| crystal | space group | system | functional | Tr(κL)/3 at room temperature (BTE, ML interatomic potential) [W/m·K] | MLIP-BTE lattice thermal conductivity κL in the best-conducting direction at room temperature [W/m·K] | phonon thermal conductivity κph in the direction where it is lowest, from the Boltzmann equation with an ML potential at room temperature [W/m·K] | max-to-min anisotropy ratio of the phonon thermal conductivity at room temperature from BTE calculations with a machine-learned force field | average isotopically pure lattice thermal conductivity at room temperature (BTE, machine-learning potential) [W/m·K] | average phonon linewidth-to-frequency ratio at room temperature from the Boltzmann transport equation with a machine-learned interatomic potential [%] |
|---|---|---|---|---|---|---|---|---|---|
| GaGe2Si4As | Pmm2 | temperature: 300 | Boltzmann equation in PET-MAD, on a structure that the potential relaxed and DFT didn't | 49.99 | 56.53 | 41.88 | 1.35 | 53.96 | 0.41 |
| CuNa2K3P18 | P1 | temperature: 300 | Boltzmann equation in PET-MAD, on a structure that the potential relaxed and DFT didn't | 0.29 | 0.37 | 0.24 | 1.51 | 0.29 | 7.07 |
| Pd2ZnCu3O6 | Pmmm | temperature: 300 | Boltzmann equation in PET-OMat, on a structure that the potential relaxed and DFT didn't | 17.22 | 18.75 | 14.91 | 1.26 | 17.72 | 1.59 |
| Sr2SiO4 | Pna21 | temperature: 300 | Boltzmann equation in PET-MAD, on a structure that the potential relaxed and DFT didn't | 0.91 | 1.04 | 0.77 | 1.35 | 0.91 | 4.90 |
| Ga2Zn2CaAs4 | P-3m1 | temperature: 300 | Boltzmann equation in PET-MAD, on a structure that the potential relaxed and DFT didn't | 3.43 | 4.83 | 0.61 | 7.86 | 3.48 | 2.13 |
| Cd2MgAs2 | Ibca | temperature: 300 | Boltzmann equation in PET-MAD, on a structure that the potential relaxed and DFT didn't | 0.63 | 0.68 | 0.56 | 1.22 | 0.64 | 6.50 |
| TiMgTeO6 | P42nm | temperature: 300 | Boltzmann equation in PET-MAD, on a structure that the potential relaxed and DFT didn't | 13.39 | 13.56 | 13.31 | 1.02 | 13.60 | 1.36 |